Calculated properties

Q: What does r2SCAN give for Zn<sub>2</sub>AuY<sub>6</sub> in No. 71?
A: The energy above hull (E<sub>hull</sub>) is 69 meV per atom, the E<sub>coh</sub> is 3.80 eV atom⁻¹, the total DOS at the Fermi energy is 0.86 per eV per atom, the unrenormalised electronic heat capacity coefficient is 18.27 mJ/(mol K²), the theoretical density is 6.04 g/cm3 and the formation energy with SOC is -0.359 eV atom⁻¹.

Task: estimate the r2SCAN result for Mn3SnC in Pm-3m.
Answer: energy above hull (E<sub>hull</sub>) 0.0 meV per atom, E<sub>coh</sub> 4.21 eV atom⁻¹, total DOS at the Fermi energy 0.77 per eV per atom, unrenormalised electronic heat capacity coefficient 9.05 mJ/(mol K²), theoretical density 7.16 g/cm3 and formation energy with SOC -0.093 eV atom⁻¹

Q: What does r2SCAN+rVV10 give for Si<sub>0.75</sub>Zr<sub>0.25</sub>O<sub>0.58</sub>N<sub>0.947</sub> glass (remark: a learned potential made the glass)?
A: The phonon entropy at 300 K is 1.56 k_B per atom and the phonon zero-point energy is 99.3 meV per atom.

Task: estimate the r2SCAN result for Ta<sub>2</sub>Sr<sub>2</sub>O<sub>5</sub>N in No. 123.
Answer: energy above hull (E<sub>hull</sub>) 27 meV per atom, E<sub>coh</sub> 6.78 eV atom⁻¹, total DOS at the Fermi energy 0.18 per eV per atom, unrenormalised electronic heat capacity coefficient 4.4 mJ/(mol K²), theoretical density 8.00 g/cm3 and formation energy with SOC -2.928 eV atom⁻¹

Task: estimate the r2SCAN+rVV10 result for Hf<sub>0.58</sub>La<sub>0.23</sub>Si<sub>0.14</sub>Al<sub>0.05</sub>O<sub>0.744</sub>N<sub>0.744</sub> glass (remark: a learned potential made the glass).
Answer: phonon entropy at 300 K 2.49 k_B per atom and phonon zero-point energy 70.4 meV per atom

Q: What does r2SCAN give for NbTiHf<sub>2</sub>N in No. 123?
A: The energy above hull (E<sub>hull</sub>) is 79 meV per atom, the E<sub>coh</sub> is 6.51 eV atom⁻¹, the total DOS at the Fermi energy is 0.57 per eV per atom, the unrenormalised electronic heat capacity coefficient is 6.75 mJ/(mol K²), the theoretical density is 10.3 g/cm3 and the formation energy with SOC is -0.790 eV atom⁻¹.

Q: What does r2SCAN+DMFT at 600 K with a fixed double counting give for HfTaCrMn2SiH3 in Cm (double counting: fixed, bands: r2scan, kelvin: 600)?
A: The smaller of the magnetic-ion shares of the valence and conduction band edge states in DMFT, taken as 0 when no gap exists or a wide band sets it is 0.00 % and the electronic heat capacity coefficient by DMFT is 54.9 mJ/(mol K²).

Task: estimate the r2SCAN+rVV10, harmonic result for ThCa<sub>2</sub>F<sub>6</sub> in No. 194.
Answer: upper bound over lower bound of the lowest forbidden phonon frequency range (DFT-r2SCAN, 1 if there is none) 1, r2SCAN ZPE 44.4 meV per atom and r2SCAN vibrational entropy at 298 K 229.5 J/(mol K)